Crystal, Symmetry, System, Method, Result, expt.
Al₂C₂Y, P3̄m1, element: Y, "PBEsol, harmonic", "ω_upper/ω_lower for the first phonon band gap (PBEsol, 1 if none) 1.05; phonon zero-point energy (ZPE) with the PBEsol functional 73.1 meV/atom; vibrational entropy at 298 K (PBEsol) 78.5 J/(mol K); average Y vibrational frequency (PBEsol) 175 cm-1; average force constant of the Y atoms from DFT-PBEsol 173 N/m; one-dimensional root mean square displacement of yttrium atoms at 0 K (PBEsol) 0.0341 Å", -
fluorite-type scandium dihydride (ScH2), Fm3̄m, element: Sc, "PBEsol, harmonic", "ω_upper/ω_lower for the first phonon band gap (PBEsol, 1 if none) 3.13; phonon zero-point energy (ZPE) with the PBEsol functional 151.2 meV/atom; vibrational entropy at 298 K (PBEsol) 27.9 J/(mol K); PBEsol harmonic phonon heat capacity CV at 298 K 29.7 J/(mol K); average Sc vibrational frequency (PBEsol) 222 cm-1; one-dimensional root mean square displacement of scandium atoms at 298 K (PBEsol) 0.071 Å", -
KTaO3, Pm-3m, -, "PBEsol, harmonic", "ω_upper/ω_lower for the first phonon band gap (PBEsol, 1 if none) 1.05; phonon zero-point energy (ZPE) with the PBEsol functional 58.1 meV/atom; vibrational entropy at 298 K (PBEsol) 111.0 J/(mol K)", -
yttrium oxide (Y2O3), R3̄c, -, "PBEsol, harmonic", "ω_upper/ω_lower for the first phonon band gap (PBEsol, 1 if none) 1; phonon zero-point energy (ZPE) with the PBEsol functional 57.1 meV/atom; vibrational entropy at 298 K (PBEsol) 104.5 J/(mol K)", "Y2O3 (cubic, Ia-3): standard entropy 99 J/(mol K) (298 K)"
titanium nitride (TiN), -, element: N, "PBEsol, harmonic", "ω_upper/ω_lower for the first phonon band gap (PBEsol, 1 if none) 1.69; phonon zero-point energy (ZPE) with the PBEsol functional 74.4 meV/atom; vibrational entropy at 298 K (PBEsol) 29.6 J/(mol K); PBEsol harmonic phonon heat capacity CV at 298 K 36.4 J/(mol K); average N vibrational frequency (PBEsol) 539 cm-1; one-dimensional root mean square displacement of nitrogen atoms at 298 K (PBEsol) 0.057 Å", "standard entropy 7.24 cal/(mol K) (NaCl type, 298 K), heat capacity 8.86 cal/(mol K) (298.15 K, low-temperature calorimetry)"
NpSe₅U, P4₂mc, -, "PBEsol, harmonic", "ω_upper/ω_lower for the first phonon band gap (PBEsol, 1 if none) 1; phonon zero-point energy (ZPE) with the PBEsol functional 23.8 meV/atom; vibrational entropy at 298 K (PBEsol) 275.8 J/(mol K)", -
AlB2-type lutetium diboride (LuB2), P6/mmm, -, "PBEsol, harmonic", "ω_upper/ω_lower for the first phonon band gap (PBEsol, 1 if none) 1.93; phonon zero-point energy (ZPE) with the PBEsol functional 78.2 meV/atom; vibrational entropy at 298 K (PBEsol) 49.8 J/(mol K); PBEsol harmonic phonon heat capacity CV at 298 K 52.2 J/(mol K)", -
La2O2(C4O4), C2/m, -, "PBEsol, harmonic", "ω_upper/ω_lower for the first phonon band gap (PBEsol, 1 if none) 1.2; phonon zero-point energy (ZPE) with the PBEsol functional 99.5 meV/atom; vibrational entropy at 298 K (PBEsol) 222 J/(mol K)", -